Calculated properties

crystal, symmetry, theory, remark, result
SnC, R3m, PET-MAD-S 1.6 (machine-learned potential), -, volume of the conventional unit cell (hexagonal axes) 1062 Å³; number of atoms in the cell 66
Ni₇Li, Fm-3m, r2SCAN, -, volume of the conventional unit cell (Z = 4) 334.3 Å³
Al₃Ga₃ScN₇, Cm, MACE-MPA-0 (machine-learned potential), -, volume of the conventional unit cell 324.9 Å³; number of formula units Z 2; volume per atom 11.60 Å³
Cs2K2BeBi2, R3m, PET-OMat-S (machine-learned potential), -, volume of the conventional unit cell (hexagonal axes) 1041 Å³; number of atoms in the cell 21
double perovskite MoZnBa₂O₆, -, HSE06, -, volume of the conventional unit cell 531.9 Å³; number of formula units Z 4
PbGe, F-43m, WC, -, volume of the conventional unit cell (8 atoms) 254.0 Å³; volume per atom 31.75 Å³
Mo₂W, Fmmm, PET-OMat-S (machine-learned potential), -, volume of the conventional unit cell (Z = 4) 191.1 Å³; volume per atom 15.92 Å³
BiSeCl, Cmc2₁, r2SCAN+D3(BJ), -, volume of the conventional unit cell (Z = 4) 357.5 Å³
LaSr₃Si₈, P-4m2, r2SCAN, -, volume of the conventional unit cell (12 atoms) 271.1 Å³; volume per atom 22.59 Å³
Cs10Cu9Br6Cl14, Imm2, r2SCAN, -, volume of the conventional unit cell (Z = 2) 2453 Å³
Te₂Se, Pnnm, PET-OMat-S+D3(BJ) (machine-learned potential), -, volume of the conventional unit cell 180.5 Å³; number of formula units Z 2
Sn₂RhNiCo₂Mn₂, P-4m2, r2SCAN, -, volume of the conventional unit cell (8 atoms) 112.2 Å³
Bi₂BaNa₄, R3m, r2SCAN+rVV10, -, volume of the conventional unit cell (hexagonal axes) 704.5 Å³; number of atoms in the cell 21; volume per atom 33.55 Å³
PbRuP₂O₈, C2/m, r2SCAN, -, volume of the conventional unit cell 312.5 Å³; number of atoms in the cell 24; volume per atom 13.02 Å³
AsNF₂, Cmc2₁, HSE06+D3, -, volume of the conventional unit cell (Z = 4) 249.3 Å³
Sn₄InCu₃Ca₂, P-4m2, r2SCAN, -, volume of the conventional unit cell (10 atoms) 224.9 Å³
AlGaInAs₃, P3m1, PBE, -, volume of the conventional unit cell 153.4 Å³; number of formula units Z 1
TiSiO₄, Cmmm, rigid-ion Morse (force field), -, volume of the conventional unit cell (12 atoms) 112.4 Å³
Zn₂Hg₂Sb₂BrCl, P3m1, PBEsol, -, volume of the conventional unit cell 241.0 Å³; number of formula units Z 1
InScN2, P-4m2, PBEsol, -, volume of the conventional unit cell 59.36 Å³; number of atoms in the cell 4
FeCo3Ni3, Cm, PBEsol, -, volume of the conventional unit cell (14 atoms) 147.2 Å³; volume per atom 10.52 Å³
CaIn2Bi2, P63/mmc, MACE-MPA-0 (machine-learned potential), -, volume of the conventional unit cell (10 atoms) 353.9 Å³
Ag2NiO2, P-3m1, PBEsol, -, volume of the conventional unit cell 61.05 Å³; number of atoms in the cell 5
SnSiSSe₃, P2₁/m, PET-OMAD-S+D3(BJ) (machine-learned potential), doubtful: it relaxed to a cell whose proportions differ from the given one's by over 8%, volume of the conventional unit cell 252.2 Å³; number of formula units Z 2
Nb₂TiHfSc₄Ge₄, I-42m, r2SCAN, -, volume of the conventional unit cell 462.1 Å³; number of formula units Z 2
PtIrZr, Pnma, PBEsol, -, volume of the conventional unit cell 195.8 Å³; number of formula units Z 4
ScTi₂La₃O₉, P4/mmm, MACE-MPA-0 (machine-learned potential), -, volume of the conventional unit cell (Z = 1) 190.6 Å³; volume per atom 12.71 Å³
Ni₂La₂O₅, P4/mmm, r2SCAN, -, volume of the conventional unit cell 111.2 Å³; number of atoms in the cell 9
Ti₆NO, R-3, r2SCAN, -, volume of the conventional unit cell (hexagonal axes) 328.3 Å³; number of formula units Z 3; volume per atom 13.68 Å³
fluorite-type SnO₂, Fm-3m, PBEsol, -, volume of the conventional unit cell (Z = 4) 131.8 Å³; volume per atom 10.99 Å³
Ba₃GeAlSn₂, Imm2, BEEF-vdW, -, volume of the conventional unit cell 501.4 Å³; number of formula units Z 2; volume per atom 35.82 Å³
MnCu₂GeSe₄, Pmn2₁, r2SCAN, -, volume of the conventional unit cell 357.3 Å³; number of atoms in the cell 16